First-principles data

Task: estimate the r²SCAN+rVV10 result for AgNiTe4 in P2/m.
Answer: ε1 at 633 nm -17 and imaginary part of the dielectric function at 633 nm 20

Task: estimate the r2SCAN meta-GGA result for gadolinium disilicide (GdSi2) in P6/mmm.
Answer: ε1 at 633 nm -9.2 and imaginary part of the dielectric function at 633 nm 21

Q: What does r2SCAN meta-GGA give for intermetallic Ca2Ir2ZnAl3 in Cm?
A: The ε1 at 633 nm is -7.5 and the imaginary part of the dielectric function at 633 nm is 14.

Q: What does r2SCAN meta-GGA give for PtBaGe2Si in I4mm?
A: The ε1 at 633 nm is 0.79 and the imaginary part of the dielectric function at 633 nm is 15.

Task: estimate the r2SCAN meta-GGA result for Ca2Pd5Ge2 (calcium palladium germanide) in P4/mmm.
Answer: ε1 at 633 nm -8.4 and imaginary part of the dielectric function at 633 nm 18

Q: What does r2SCAN meta-GGA give for ordered Ta0.5Nb0.5Ir in P4/mmm?
A: The ε1 at 633 nm is 14 and the imaginary part of the dielectric function at 633 nm is 18.

Q: What does r2SCAN meta-GGA give for intermetallic LaAu5Ga2Sn in P4/mmm?
A: The ε1 at 633 nm is -2.5 and the imaginary part of the dielectric function at 633 nm is 18.

Task: estimate the r2SCAN meta-GGA result for ordered Mo3Ga0.5Al0.5 in Pm-3.
Answer: ε1 at 633 nm 5.0 and imaginary part of the dielectric function at 633 nm 31

Task: estimate the r2SCAN meta-GGA result for CuAu4Al2 in R-3m.
Answer: ε1 at 633 nm -17 and imaginary part of the dielectric function at 633 nm 9.1

Q: What does r2SCAN meta-GGA give for intermetallic BaPt3Ga5 in Cmcm?
A: The ε1 at 633 nm is -7.2 and the imaginary part of the dielectric function at 633 nm is 13.

Task: estimate the r2SCAN meta-GGA result for intermetallic Sc5Al2Bi2 in Cmce.
Answer: ε1 at 633 nm 2.0 and imaginary part of the dielectric function at 633 nm 12

Q: What does r2SCAN meta-GGA give for intermetallic Sr3Au2Sn7 in P2/m?
A: The ε1 at 633 nm is -7.9 and the imaginary part of the dielectric function at 633 nm is 18.

Task: estimate the r2SCAN meta-GGA result for intermetallic La2In3Sn3 in Pmmm.
Answer: ε1 at 633 nm -17 and imaginary part of the dielectric function at 633 nm 21

Task: estimate the r2SCAN meta-GGA result for Ta6Mo5Sb (tantalum molybdenum antimonide) in Immm.
Answer: ε1 at 633 nm 4.0 and imaginary part of the dielectric function at 633 nm 32

Task: estimate the r²SCAN+rVV10 result for YSe3 (yttrium selenide) in Cmcm.
Answer: ε1 at 633 nm -7.3 and imaginary part of the dielectric function at 633 nm 2.1

Q: What does r2SCAN meta-GGA give for Y3Ni3Ge (yttrium nickel germanide) in C2/m?
A: The ε1 at 633 nm is -5.2 and the imaginary part of the dielectric function at 633 nm is 18.

Task: estimate the r2SCAN meta-GGA result for Ba2Au3As (barium gold arsenide) in Fmmm.
Answer: ε1 at 633 nm 2.6 and imaginary part of the dielectric function at 633 nm 14

Q: What does r2SCAN meta-GGA give for Ni2BiTe in P-6m2?
A: The ε1 at 633 nm is -8.7 and the imaginary part of the dielectric function at 633 nm is 15.

Task: estimate the r2SCAN meta-GGA result for intermetallic Rh3IrPt4 in I4/mmm.
Answer: ε1 at 633 nm -29 and imaginary part of the dielectric function at 633 nm 27

Task: estimate the r2SCAN meta-GGA result for intermetallic Th2Cd3Sn3 in Pmmm.
Answer: ε1 at 633 nm -9.6 and imaginary part of the dielectric function at 633 nm 18

Task: estimate the r2SCAN meta-GGA result for intermetallic Mg2MnNi2 in Immm.
Answer: ε1 at 633 nm -7.4 and imaginary part of the dielectric function at 633 nm 18

Q: What does r2SCAN meta-GGA give for intermetallic CaMgAl in Amm2?
A: The ε1 at 633 nm is -13 and the imaginary part of the dielectric function at 633 nm is 13.

Q: What does r2SCAN meta-GGA give for Sr4MgRh3O12 (strontium magnesium rhodium oxide) in Im-3m?
A: The ε1 at 633 nm is 1.0 and the imaginary part of the dielectric function at 633 nm is 6.2.

Q: What does r2SCAN meta-GGA give for Ba2Pd3As in Pmm2?
A: The ε1 at 633 nm is 4.1 and the imaginary part of the dielectric function at 633 nm is 11.

Task: estimate the r²SCAN+rVV10 result for Ag2MgGaTe4 (silver magnesium gallium telluride) in I-4.
Answer: ε1 at 633 nm 6.2 and imaginary part of the dielectric function at 633 nm 0.96

Task: estimate the r2SCAN meta-GGA result for Sc4HfPd5 in P4/mmm.
Answer: ε1 at 633 nm -5.3 and imaginary part of the dielectric function at 633 nm 5.9

Task: estimate the r2SCAN meta-GGA result for CaYRh2As2 (calcium yttrium rhodium arsenide) in P-3m1.
Answer: ε1 at 633 nm -0.26 and imaginary part of the dielectric function at 633 nm 7.5

Q: What does r2SCAN meta-GGA give for intermetallic Fe4Co in I4/m?
A: The ε1 at 633 nm is -1.8 and the imaginary part of the dielectric function at 633 nm is 19.

Q: What does r2SCAN meta-GGA give for TbNi2P2 (terbium nickel phosphide) in I4/mmm?
A: The ε1 at 633 nm is 2.2 and the imaginary part of the dielectric function at 633 nm is 13.

Q: What does r2SCAN meta-GGA give for La2Au3Sb in Pmm2?
A: The ε1 at 633 nm is 2.8 and the imaginary part of the dielectric function at 633 nm is 17.

Q: What does r2SCAN meta-GGA give for intermetallic BaSn3 in P63/mmc?
A: The ε1 at 633 nm is 3.7 and the imaginary part of the dielectric function at 633 nm is 20.

Task: estimate the r2SCAN meta-GGA result for intermetallic Y3NiPd in C2/m.
Answer: ε1 at 633 nm -3.3 and imaginary part of the dielectric function at 633 nm 17